Cu$_3$VSeS$_3$ (R3m, rhombohedral), at 300 K by r2SCAN meta-GGA → frequency below which phonons contribute 50% of κ$_L$ in 100 nm grains 54 cm^-1, frequency below which phonons contribute 90% of κ$_L$ in 100 nm grains 79 cm^-1
BaCuO$_2$(O$_2$) (P$\bar{1}$, triclinic), at 300 K by r2SCAN meta-GGA → frequency below which phonons contribute 50% of κ$_L$ in 100 nm grains 46 cm^-1
CuSbAs$_2$ (I$\bar{4}$2d, tetragonal), at 600 K by r2SCAN+rVV10 → frequency below which phonons contribute 50% of κ$_L$ in 100 nm grains 51 cm^-1, frequency below which phonons contribute 90% of κ$_L$ in 100 nm grains 101 cm^-1
Y2Pd2O5 (P42/m), at 300 K by r2SCAN meta-GGA → frequency below which phonons contribute 50% of κ$_L$ in 100 nm grains 77 cm^-1, frequency below which phonons contribute 90% of κ$_L$ in 100 nm grains 227 cm^-1
Sm$_4$N$_2$S$_3$ (C2/m, monoclinic), at 300 K by r2SCAN meta-GGA → frequency below which phonons contribute 50% of κ$_L$ in 100 nm grains 72 cm^-1, frequency below which phonons contribute 90% of κ$_L$ in 100 nm grains 154 cm^-1
double perovskite Ba$_2$ErSbO$_6$, at 300 K by r2SCAN meta-GGA → frequency below which phonons contribute 50% of κ$_L$ in 100 nm grains 119 cm^-1, frequency below which phonons contribute 90% of κ$_L$ in 100 nm grains 217 cm^-1
wurtzite CoO (P6$_3$mc, hexagonal), at 300 K by r2SCAN+U → frequency below which phonons contribute 50% of κ$_L$ in 100 nm grains 113 cm^-1, frequency below which phonons contribute 90% of κ$_L$ in 100 nm grains 186 cm^-1
La$_2$OSeF$_2$ (R$\bar{3}$m, rhombohedral), at 600 K by r2SCAN meta-GGA → frequency below which phonons contribute 50% of κ$_L$ in 100 nm grains 70 cm^-1, frequency below which phonons contribute 90% of κ$_L$ in 100 nm grains 153 cm^-1
YPaSe$_4$ (C2/m, monoclinic), at 600 K by r2SCAN+rVV10 → frequency below which phonons contribute 50% of κ$_L$ in 100 nm grains 48 cm^-1, frequency below which phonons contribute 90% of κ$_L$ in 100 nm grains 103 cm^-1
Y$_2$Ti$_2$O$_5$S$_2$ (I4/mmm, tetragonal), at 600 K by r2SCAN meta-GGA → frequency below which phonons contribute 50% of κ$_L$ in 100 nm grains 104 cm^-1, frequency below which phonons contribute 90% of κ$_L$ in 100 nm grains 358 cm^-1
CuIn$_4$AlSe$_8$ (P$\bar{4}$2m, tetragonal), at 300 K by r2SCAN+rVV10 → frequency below which phonons contribute 50% of κ$_L$ in 100 nm grains 37 cm^-1, frequency below which phonons contribute 90% of κ$_L$ in 100 nm grains 68 cm^-1
TiVO$_4$ (Cm, monoclinic), at 300 K by r2SCAN+U → frequency below which phonons contribute 50% of κ$_L$ in 100 nm grains 128 cm^-1, frequency below which phonons contribute 90% of κ$_L$ in 100 nm grains 311 cm^-1
PrBi$_2$O$_4$I (P4/mmm, tetragonal), at 300 K by r2SCAN meta-GGA → frequency below which phonons contribute 50% of κ$_L$ in 100 nm grains 70 cm^-1, frequency below which phonons contribute 90% of κ$_L$ in 100 nm grains 281 cm^-1
α-MnTe, at 300 K by r2SCAN+rVV10 → frequency below which phonons contribute 50% of κ$_L$ in 100 nm grains 71 cm^-1, frequency below which phonons contribute 90% of κ$_L$ in 100 nm grains 127 cm^-1
Ba$_2$TmInSe$_5$ (Cmc2$_1$, orthorhombic), at 600 K by r2SCAN+rVV10 → frequency below which phonons contribute 50% of κ$_L$ in 100 nm grains 40 cm^-1, frequency below which phonons contribute 90% of κ$_L$ in 100 nm grains 97 cm^-1
Sr$_2$Cr$_3$O$_8$ (P$\bar{1}$, triclinic), at 300 K by r2SCAN+U → frequency below which phonons contribute 50% of κ$_L$ in 100 nm grains 82 cm^-1, frequency below which phonons contribute 90% of κ$_L$ in 100 nm grains 240 cm^-1